Simulation summary

## ZnCdW2Se8 (P2, monoclinic)
revTPSS results
remark: doubtful: it includes the strain energy of another functional's geometry
ZnWSe4–CdWSe4 mixing energy (Pnc2 endmembers as reference): 3.845 meV atom⁻¹